Calculated properties

Within r²SCAN, Sc5SiTe4 [I4/m] (+1.5% biaxial strain in the (001) plane) is found to have a (001) out-of-plane strain of -0.540 %. Cs2AuH5 [No. 107] (-3% equibiaxial strain in (001)) was studied in HSE06, where its (001) out-of-plane strain equals 2.704 %. TiFe3Al2 [No. 123] (-1.2% equibiaxial strain in (001)) was studied in PBEsol, where its (001) out-of-plane strain equals 1.089 %. Within r²SCAN, Sr5CaCd4 [No. 123] (+1% equibiaxial strain in (001)) is found to have a (001) out-of-plane strain of -0.835 %. CdAs2 [No. 98] (-3% equibiaxial strain in (001)) was studied in PBEsol, where its (001) out-of-plane strain equals 2.674 %. CaLaSe2 [No. 123] (+1.5% equibiaxial strain in (001)) was studied in r²SCAN, where its (001) out-of-plane strain equals -0.389 %. Within r²SCAN, Ni2AuZn [No. 139] (-0.75% equibiaxial strain in (001)) is found to have a (001) out-of-plane strain of 1.288 %. Y2ScInN4 [P4/mmm] (-0.5% biaxial strain in the (001) plane) was studied in r²SCAN, where its (001) out-of-plane strain equals 0.300 %.